First-principles data

Compound; Symmetry; Method; Reflectivity (450 nm) [%]; Reflectivity (550 nm) [%]; Reflectivity (633 nm) [%]; Reflectivity (650 nm) [%]
Bi₃Sn₃Sr₂; P6̄2m, No. 189; r2SCAN+rVV10; 60; 59; 54; 53
Ga₂Zn₁₅La₂; R3̄m, No. 166; r²SCAN; 71; 69; 67; 66
GaTi4N3; P63/mmc; r²SCAN; 51; 66; 67; 66
Zn₂PtSc; Fm3̄m, No. 225; r²SCAN; 41; 57; 54; 52
CuPt₂Rh₂; C2/m, No. 12; r²SCAN; 73; 77; 78; 79
Ag₅Pd₆As; Immm, No. 71; r²SCAN; 51; 58; 62; 63
MoTi₂Si₂; P4/mbm, No. 127; r²SCAN; 55; 52; 50; 50
PdNi₂Hf; P4/mmm, No. 123; r²SCAN; 59; 63; 62; 62
Ti₂ZrC₂; R3̄m, No. 166; r²SCAN; 41; 43; 44; 44
HfMgSc₄; P4/mmm, No. 123; r²SCAN; 47; 53; 54; 56
Hf2PdP2; P63/mmc; r²SCAN; 49; 49; 51; 51
AgYbSb; Pnma, No. 62; r²SCAN; 49; 44; 41; 40
InNi₄Y₄; C2/m, No. 12; r²SCAN; 54; 57; 60; 60
Al₂Rh₂Ca; P4/nmm, No. 129; r²SCAN; 58; 60; 63; 62
CuRhCa; Imma, No. 74; r²SCAN; 56; 59; 60; 60
La₃CaN₄; Pm3̄m, No. 221; r²SCAN; 16; 17; 20; 20
Pd3GaSn; P21/m; r²SCAN; 48; 57; 60; 61
Pd₆MnAs; P4/mmm, No. 123; r²SCAN; 63; 63; 61; 61
Nb₂CSe₂; R3̄m, No. 166; r2SCAN+rVV10; 41; 36; 39; 41
KZn2Ge2; I4/mmm; r²SCAN; 52; 50; 41; 39
NiYCa; Cmcm, No. 63; r²SCAN; 53; 59; 56; 55
PtNi₆Ca₃B₂; R3̄m, No. 166; r²SCAN; 50; 54; 58; 60
InIrRhNb; I4̄m2, No. 119; r²SCAN; 57; 54; 52; 51
Zn₂MgLa; Fm3̄m, No. 225; r²SCAN; 58; 58; 67; 68
Ru₂La₂CP₂; C2/m, No. 12; r²SCAN; 42; 47; 51; 51
GaRhCa₄; C2/c, No. 15; r²SCAN; 48; 57; 59; 60
NiNb₂Ge₂; C2/m, No. 12; r²SCAN; 49; 51; 54; 53
MnCu7; Fm-3m; r²SCAN; 60; 66; 65; 66
Ba2Nb5O9; P4/mmm; r²SCAN; 22; 32; 34; 33
Al₄Pd₄La₃; Immm, No. 71; r²SCAN; 52; 52; 55; 56
HoMg; Pm-3m; r²SCAN; 55; 55; 55; 55
Al₄RhSr; Pmma, No. 51; r²SCAN; 56; 54; 56; 56